crystal	space group	case	method	remark	result
CuCdGaS3	Cm	-	r2SCAN meta-GGA	-	46 component of the elastic stiffness tensor in Voigt notation -7.7 GPa
K₂FeCr₂O₈·2H₂O	#2	-	r2SCAN+U	-	saturation magnetic polarisation J_s 0.20 T
MnWF₆	#148	-	HSE06 hybrid DFT	-	computed minimum vertical gap between the valence and conduction bands 2.16 eV
AgAsSeO6	P312	holes	r2SCAN+SOC	The undoped crystal's own electrons and holes change the coefficient by 10 μV/K or more up to 10¹⁸ per cm³ at 600 K and up to 10¹⁹ at 900 K, and the second set's often at heavier doping and lower temperature too. Those values, of which some even have their sign reversed, hang on the gap, and on giving electrons and holes the same relaxation time. r2SCAN usually makes a gap too narrow. HSE06 gives these bands a gap of 1.97 eV	absolute Seebeck coefficient S(T = 300 K) at doping level N = 1e+18 cm⁻³ 747 μV/K; absolute Seebeck coefficient S(T = 300 K) at doping level N = 1e+19 cm⁻³ 549 μV/K; absolute Seebeck coefficient S(T = 300 K) at doping level N = 1e+20 cm⁻³ 352 μV/K; absolute Seebeck coefficient S(T = 300 K) at doping level N = 1e+21 cm⁻³ 166 μV/K
Y₃AlSi₂	#62	-	r2SCAN meta-GGA	-	Y-4d N(E_F) per eV per Y atom 0.68; Al-3p N(E_F) per eV per Al atom 0.15; Si-3p N(E_F) per eV per Si atom 0.10
CdAlSbTe	R3m	-	r2SCAN+rVV10	-	√⟨u_c²⟩ of Te at 298 K 0.108 Å; u_rms of Te perpendicular to c at 298 K 0.130 Å
V2Pt3Zn	P4/mmm	-	PET-OMat-S (machine-learned potential)	-	arithmetic mean of the Voigt and Reuss shear moduli 98.47 GPa; Young's modulus E in the Hill approximation 254.6 GPa; single-crystal elastic constant C11 409.0 GPa; single-crystal elastic constant C12 81.29 GPa; single-crystal elastic constant C13 141.2 GPa; single-crystal elastic constant C33 303.3 GPa
orthorhombic BaBr₂	#62	r2SCAN+rVV10 optimized structure	PBE0	-	computed minimum vertical gap between the valence and conduction bands 6.06 eV
BiGa₂O₂(AsO₄)	#15	-	r2SCAN meta-GGA	-	Bi-site V_zz 24.3 ×10²¹ V/m²; (V_xx − V_yy)/V_zz at the Bi site 0.95; abs(C_Q) for Bi 248 MHz; highest zero-field quadrupole resonance frequency of the Bi nuclei 38.2 MHz; Ga-site V_zz 7.32 ×10²¹ V/m²; (V_xx − V_yy)/V_zz at the Ga site 0.72
YHf₄Zn₅	#123	-	r2SCAN meta-GGA	-	g(E_F) 0.37 per eV per atom
La₂O₂(O₂)	#12	mobile electrons	HSE06+SOC	-	maximum S²σ/τ at 300 K 8.2 ×10¹⁰ W/(m K² s); maximum S²σ/τ at 600 K 26 ×10¹⁰ W/(m K² s); maximum S²σ/τ at 900 K 47 ×10¹⁰ W/(m K² s)
herbertsmithite (Cu₃Zn(OH)₆Cl₂)	-	-	r2SCAN meta-GGA	-	E_hull 0.0 meV atom⁻¹; atomization energy per atom 3.63 eV per atom; volumetric mass density 3.77 g/cc
BaAg₂GeSe₂S₂	#5	-	r2SCAN+rVV10	-	bulk modulus B 43 GPa
Sr2Mn3As2O2	I4/mmm	-	HSE06 hybrid DFT	-	computed energy gap 0.00 eV
ScGa	#63	-	r2SCAN meta-GGA	-	44 component of the elastic stiffness tensor in Voigt notation 52.6 GPa; 55 component of the elastic stiffness tensor in Voigt notation 86.9 GPa; 66 component of the elastic stiffness tensor in Voigt notation 45.5 GPa
ZnInGa3	Cm	-	r2SCAN meta-GGA	-	volume 19.4 A^3/atom
Ca₄NiO₆	#167	Cl atom occupying an O lattice site	r2SCAN with HSE06 band edges	further charges may be stable	E_ZPL (hole capture, initial charge 0) 1.67 eV; relaxation energy for hole capture in charge state 0 0.72 eV; average vibrational quantum for hole capture by a center of charge 0 52 meV; lower limit on the Huang–Rhys factor for hole capture by a center of charge 0 13.7; crossing-point barrier for nonradiative multiphonon hole capture by the center in charge state 0 0.32 eV; peak emission energy E_em for hole capture at charge 0 (if radiative) 0.95 eV
CsClO₃	#160	holes	HSE06+SOC	-	maximum S²σ/τ at 300 K 7.5 ×10¹⁰ W/(m K² s); maximum S²σ/τ at 600 K 13 ×10¹⁰ W/(m K² s); maximum S²σ/τ at 900 K 13 ×10¹⁰ W/(m K² s)
C₂₆H₁₂N₄S₂	#2	-	r2SCAN+rVV10 shifted to the HSE06 gap	-	n at 589 nm along the indicatrix axis 49° from the crystallographic c axis 4.45; refractive index at 589 nm in a direction 29° from the a axis 1.46; principal refractive index at 589 nm (34° from b) 2.19
BaNd₂Mn₂O₇	#139	-	r2SCAN+U	-	L* value 36; colour parameter a* 12; color parameter b* 0.00; colour coordinate C* (CIELAB) 12
Y₅CuPb₃	#193	-	r2SCAN meta-GGA	-	DOS at the Fermi level (SOC included) 0.68 per eV per atom
zinc-blende InP	-	-	HSE06+SOC	-	S (undoped, 900 K) -478 μV/K
In₄GaAs₅	#8	neutral Ga on the In site (site 1 of 4), relative to the pure elements, supercell of 30 atoms	SevenNet-0 (machine-learned potential)	-	E_form -0.21 eV
Y₅Ir₂In₄(010) slab	#55	outermost layer half a plane of Y, subsurface In	r2SCAN meta-GGA	-	γ_surf 1.15 J/m²